Calculated properties

alpha-BiTaO₄, Bi-on-Ta antisite by r²SCAN with HSE06 band edges (remark: further charges may be stable) => transition level above valence band (+2/0) 0.29 eV, transition level below conduction band (+2/0) 4.16 eV, transition level above valence band (0/-2) 2.29 eV, transition level below conduction band (0/-2) 2.16 eV
anatase (TiO₂), interstitial H neighboring Y incorporated on the Ti sublattice by DFT (r2SCAN) => transition level above valence band (+1/0) 0.17 eV
CaGeO₃ wollastonite in No. 2, Sb incorporated on the Ge sublattice, Wyckoff position 2i (0.23, 0.11, 0.32) by hybrid DFT (HSE06) => transition level above valence band (+1/0) 3.26 eV, transition level below conduction band (+1/0) 2.23 eV, transition level above valence band (0/-1) 3.46 eV, transition level below conduction band (0/-1) 2.03 eV
α-GaGeTe, Ge monovacancy by r²SCAN+rVV10 with HSE06 band edges => transition level above valence band (0/-1) 0.03 eV, transition level below conduction band (0/-1) 0.87 eV, transition level above valence band (-1/-2) 0.10 eV, transition level below conduction band (-1/-2) 0.80 eV